Simulation summary

HSE06 hybrid DFT run on Ti2InN (space group P63/mmc), Sb substituting for Ti, 1 in 16 finished: density of states within about 0.4 eV of the Fermi level = 0.389 states/eV per atom